triclinic C17H15BF2N2O2 [P-1] by r²SCAN+rVV10 -> average Bader volume per C atom 10.2 Å³, average Bader volume per H atom 6.3 Å³, average Bader volume per B atom 1.2 Å³, average Bader volume per O atom 15.4 Å³, average Bader volume per N atom 13.3 Å³, average Bader volume per F atom 16.1 Å³
SrCaPbMoO6 [Pc] by r²SCAN with the gap of HSE06, with independent particles -> extinction coefficient κ of the film at a wavelength of 248 nm 1.06, film refractive index at 248 nm 2.52
BaNbF6 [Fm-3m] by WC (remark: doubtful: the average over energy may be far from the value at the Fermi level itself, and can even change the other way) -> near-Fermi-level density of states (DOS, window half-width ≈ 0.2 eV) 1.799 states/eV per atom
monoclinic Sr3In4Ga2 [C2/m] by r²SCAN -> reflectivity for light of wavelength 450 nm 58 %, reflectivity for light of wavelength 550 nm 61 %, reflectivity for light of wavelength 633 nm 58 %, reflectivity for light of wavelength 650 nm 58 %
NiAu4Zn3 [P4/mmm], (110) surface, 6.6 Å film by SOGGA (remark: doubtful: it includes the strain energy of another functional's geometry) -> E_surf 1.22 J/m2
monoclinic C6H16Cl2N2O3 [P2_1] by r²SCAN+rVV10 (remark: without LO-TO splitting) -> highest phonon wavenumber at q = 0 (without LO–TO splitting) 3371 cm⁻¹
tetragonal Ti3Tc2Al [P4/mmm] by r²SCAN -> bulk modulus B0 168 GPa
LaOs2Si2 [I4/mmm] by r²SCAN+rVV10 -> atomic volume 17.8 Å³/atom